Computed values

CuFe$_{5}$Se$_{8}$ (space group F-43m) | DFT (r2SCAN) (remark: doubtful: the cell isn't fully relaxed) | net magnetic moment: 1.13 μB per atom
Ca$_{2}$O$_{6}$SbY (space group R-3), 300 K | DFT (r2SCAN) | median free path (heat carriers): 23 nm | median speed (heat carriers): 3.6 km/s | median lifetime (heat carriers): 6.5 ps
Ba$_{2}$In$_{2}$Sn (space group C2/m) | DFT (r2SCAN) | volume: 37.9 Å³ per atom
Pd(001) deposited on MgCO$_{3}$(10−14) | r2SCAN+rVV10 (remark: this method failed a lab check: a work of adhesion's change between two substrates) | work of separation: 0.690 J/m² | work of adhesion (at most twice the metal's surface energy): 0.693 J/m² | contact angle: 132 degrees
GdHfLiO$_{4}$ (space group P2/c) | DFT (r2SCAN) | volume: 12.3 Å³ per atom
NiPd$_{8}$Pt$_{2}$ (space group C2/m) | r2SCAN+SOC | spin magnetisation: 0.33 T
Sb8Se9S3 (space group P-1), (01-1) surface, ending in 2 Se over 2 Se, from the bulk band edges | hybrid DFT (HSE06) | surface ionization energy: 6.00 eV
C14H18N3OP (space group Cmc21) | r2SCAN+rVV10 | mean electron effective mass: 1.40 electron masses
eta-CCo$_{2}$Mo$_{4}$ | DFT (r2SCAN) | highest mode slope: 3.7 cm-1/GPa | highest mode Gruneisen parameter: 1.60 | least Gruneisen parameter of modes from 50 cm-1: 1.0 | bulk modulus: 284 GPa
Eu2Be2SiO7 (space group P-421m) | DFT (r2SCAN) | energy above hull: 0.0 meV/atom | cohesive energy: 6.18 eV/atom | density: 5.83 g/cm³
C$_{8}$H$_{6}$S$_{2}$ (space group P2$_{1}$/c), uniaxially strained by +0.75% along [001] | r2SCAN+D3(BJ) (remark: doubtful) | mean electron effective mass: 2.84 electron masses
diantimony pentoxide (space group C2/c), 300 K | DFT (r2SCAN) | lattice thermal conductivity (a): 14 W/(m K) | lattice thermal conductivity (b): 17 W/(m K) | lattice thermal conductivity (c): 20 W/(m K)
Ca2HfPt4Ge3 (space group P-4m2) | DFT (r2SCAN) | bulk modulus: 121 GPa
Y4SiTeS2 (space group P2/m) | DFT (r2SCAN) | mean Bader charge (Y): 1.73 e | mean Bader charge (Si): -2.17 e | mean Bader charge (Te): -1.45 e | mean Bader charge (S): -1.64 e
C15 Cr$_{2}$Nb (space group Fd-3m), uniaxially strained by -1.2% along [110] | PET-OMat-S (machine-learned potential) | lowest optical phonon at the zone centre (negative if imaginary): 188.9 cm⁻¹
AlK$_{3}$P$_{2}$ (space group P-1) | r2SCAN+rVV10 | bulk over shear modulus: 2.03 | longitudinal sound speed: 4.31 km/s | transverse sound speed: 2.35 km/s | mean sound speed: 2.62 km/s | Debye temperature: 254 K | minimum lattice thermal conductivity: 0.53 W/(m K)
YFe6Si6 (space group P6/mmm) | DFT (r2SCAN) | formation energy: -0.35 eV per atom
potassium cadmium cyanide (space group Fd-3m) | BEEF-vdW | isotropic shear modulus: 2.53 GPa | isotropic Young's modulus: 7.20 GPa | isotropic Poisson's ratio: 0.426 | elastic constant C11: 20.5 GPa | elastic constant C12: 13.9 GPa | elastic constant C13: 13.9 GPa
SrBe2N2 (space group I4/mcm), N vacancy | DD-RSH-CAM (remark: further charges may be stable) | transition level above valence band (+3/+2): 0.92 eV | transition level below conduction band (+3/+2): 2.92 eV | transition level above valence band (+2/+1): 1.54 eV | transition level below conduction band (+2/+1): 2.30 eV | transition level above valence band (+1/0): 3.80 eV | transition level below conduction band (+1/0): 0.04 eV
C26H16N2S2 (space group P-1) | r2SCAN+rVV10 | electrons per atom (filled shells, C 2p): 2.7 | band centre from the valence band top (filled shells, C 2p): -5.48 eV | electrons per atom (filled shells, H 1s): 0.7 | band centre from the valence band top (filled shells, H 1s): -6.62 eV | electrons per atom (filled shells, N 2p): 3.5 | band centre from the valence band top (filled shells, N 2p): -4.13 eV
Cu$_{2}$GaY$_{3}$ (space group P-3m1), (0001) surface plane | r2SCAN+rVV10 | surface energy: 1.35 J/m²
F$_{4}$MnSn (space group P-1) | hybrid DFT (HSE06) | calculated band gap: 4.29 eV
CoNb$_{4}$Si (space group P4/mcc) | DFT (r2SCAN) | density: 7.97 g/cm³ | energy above competing phases: 25 meV/atom | cohesive energy: 6.20 eV/atom | states at Fermi level: 0.87 per eV per atom
Co$_{2}$La$_{3}$Zn$_{2}$ (space group C2/m), (0 0 1) surface plane, top layer La, then Zn | DFT (r2SCAN) | work function: 2.81 eV